Simulation summary

With HISS+SOC, we obtain for Pb2ZnSSe2 (Imm2, orthorhombic) a volume of the unit cell (12 atoms) of 338.1 Å³.
With PBEsol, we obtain for V3W (Fm-3m) a volume of the unit cell of 218.0 Å³ and a number of atoms in the cell of 16.
With r2SCAN+rVV10, we obtain for NaInPo2 (Pna21) a volume of the unit cell (Z = 4) of 648.6 Å³ and a volume per atom of 40.54 Å³.
With LDA, we obtain for SnS2 (Pa-3, cubic) a volume of the unit cell of 250.6 Å³, a number of formula units Z of 4 and a volume per atom of 20.88 Å³.
With r2SCAN+rVV10, we obtain for Cs3SrCd2Br9 (P-3m1, trigonal) a volume of the unit cell (Z = 1) of 533.9 Å³ and a volume per atom of 35.59 Å³.
With PBEsol, we obtain for Sr2SbBr (R-3m, rhombohedral) a volume of the unit cell (hexagonal axes) of 423.9 Å³, a number of atoms in the cell of 12 and a volume per atom of 35.33 Å³.
With PBE+D3(BJ), we obtain for ZrSeS (P-3m1, trigonal) a volume of the unit cell (Z = 2) of 138.2 Å³.
With LDA, we obtain for HfTe2 (P-3m1, trigonal) a volume of the unit cell of 82.92 Å³ and a number of formula units Z of 1.
With r2SCAN+rVV10, we obtain for BaSc2ZrSe6 (P312) a volume of the unit cell of 300.4 Å³, a number of formula units Z of 1 and a volume per atom of 30.04 Å³.
With r2SCAN+rVV10, we obtain for ThAsTe (P4/nmm, tetragonal) a volume of the unit cell of 163.9 Å³ and a number of atoms in the cell of 6.
With r2SCAN+rVV10, we obtain for FrAu3Se2 (P-3m1) a volume of the unit cell of 179.9 Å³ and a number of atoms in the cell of 6.
With LDA, we obtain for Cu3Au-type ZrPt3 a volume of the unit cell (Z = 1) of 62.57 Å³.
Calculations on Sn3PbSe4 (Pm-3m, cubic) with PBE yield a volume of the unit cell of 226.1 Å³ and a number of formula units Z of 1.
With PBEsol, we obtain for La2ScO3 (Immm) a volume of the unit cell (12 atoms) of 186.4 Å³.
With MS-B86bl, we obtain for SrCaY4Ag4Au2 (Imm2, orthorhombic) a volume of the unit cell of 597.4 Å³ and a number of formula units Z of 2.
Calculations on Li4AgAu3Se4 (C2/m, monoclinic) with HSE06 (remark: doubtful: it relaxed to a cell whose proportions differ from the given one's by over 8%) yield a volume of the unit cell of 532.6 Å³ and a number of atoms in the cell of 24.
Calculations on AgSbS2 (Pnma, orthorhombic) with PET-OMat-S (machine-learned potential) yield a volume of the unit cell of 394.0 Å³ and a number of atoms in the cell of 16.
With r²SCAN, we obtain for YAl2Si2 (P-3m1, trigonal) a volume of the unit cell of 100.1 Å³, a number of atoms in the cell of 5 and a volume per atom of 20.02 Å³.
With r²SCAN, we obtain for BaBi2Nb2O9 (I4/mmm, tetragonal) a volume of the unit cell of 383.3 Å³, a number of formula units Z of 2 and a volume per atom of 13.69 Å³.
Calculations on La3Y3ScPd3 (P63mc, hexagonal) with PBE yield a volume of the unit cell of 562.4 Å³, a number of formula units Z of 2 and a volume per atom of 28.12 Å³.
Calculations on In3Ga5Se5S3 (P3m1, trigonal) with rVV10 yield a volume of the unit cell of 419.2 Å³ and a number of atoms in the cell of 16.
With PBEsol, we obtain for CsCuH2O2 (C2, monoclinic) a volume of the unit cell (Z = 2) of 213.1 Å³ and a volume per atom of 17.76 Å³.
With r2SCAN+U+rVV10, we obtain for AgCuF3 (P21/c, monoclinic) a volume of the unit cell (Z = 4) of 244.0 Å³ and a volume per atom of 12.20 Å³.
With r2SCAN+SOC, we obtain for Sc2AsSb (P4/mmm, tetragonal) a volume of the unit cell of 92.18 Å³ and a number of atoms in the cell of 4.
With r²SCAN, we obtain for Ge2N (P21/c, monoclinic) a volume of the unit cell of 1228 Å³ and a number of atoms in the cell of 72.
Calculations on Ti2MoCN2 (Imm2, orthorhombic) with PBEsol yield a volume of the unit cell (Z = 2) of 115.9 Å³.
Calculations on Ga2PAs (Cm) with GFN1-xTB (tight binding) yield a volume of the unit cell of 370.8 Å³ and a number of atoms in the cell of 16.
With PET-OMat-S (machine-learned potential), we obtain for SiGe (P63/mmc, hexagonal) a volume of the unit cell of 73.69 Å³ and a number of atoms in the cell of 4.
With PBE, we obtain for Bi (C2/m, monoclinic) a volume of the unit cell of 136.1 Å³ and a number of atoms in the cell of 4.
Calculations on Be4TeSe3 (Pmn21, orthorhombic) with r²SCAN yield a volume of the unit cell of 296.2 Å³, a number of formula units Z of 2 and a volume per atom of 18.51 Å³.
With WC, we obtain for LaZn2GaAs (P4/nmm, tetragonal) a volume of the unit cell of 196.2 Å³ and a number of atoms in the cell of 10.
With r²SCAN, we obtain for PdSnS (P213, cubic) a volume of the unit cell (Z = 4) of 235.2 Å³.